When O vacancy in ZrP2O7 in Pnnm (site 8h at 0.2 0.93 0.27, in the growth that favours it most) is calculated with r2SCAN with HSE06 band edges (remark: further charges may be stable; The perfect crystal gains by a distortion that a defect or a carrier set off in another calculation, so it is probably unstable at 0 K, and these numbers are for the undistorted form), the formation energy with Fermi level in mid gap is 1.40 eV.